HSE06 hybrid DFT gives HfMoInN in P-3m1 a unit cell volume of 126.3 Å³ and a number of formula units Z of 2.